DFT results

PBEsol on HSE06 bands with spin–orbit coupling predicts that holes in 1T-ZrS2 (P-3m1) has a drift mobility μ<sub>d</sub> at room temperature of 26 cm² V⁻¹ s⁻¹, a 300 K thermoelectric weighted mobility (μ<sub>W</sub>) of 120 cm² V⁻¹ s⁻¹, a diffusion coefficient D at room temperature of 0.67 cm²/s, a τ<sub>m</sub>(300 K) of 12 fs, an acoustic-phonon resistivity share ρ<sub>ac</sub>/ρ to the nearest 5% of 20 and a m*<sub>cond</sub>(300 K) of 0.80 mₑ.
PBEsol on HSE06 bands predicts that p-type transport in zircon-type HfSiO<sub>4</sub> (remark: Along at least one direction, the mobility isn't converged; The power factor isn't converged with the carriers' mesh of wavevectors) has a drift mobility μ<sub>d</sub> at room temperature of 7.1 cm² V⁻¹ s⁻¹, a 300 K thermoelectric weighted mobility (μ<sub>W</sub>) of 47 cm² V⁻¹ s⁻¹, a diffusion coefficient D at room temperature of 0.18 cm²/s, a τ<sub>m</sub>(300 K) of 9.5 fs, a m*<sub>cond</sub>(300 K) of 2.3 mₑ and a multivalley density of states effective mass (300 K) of 3.5 mₑ.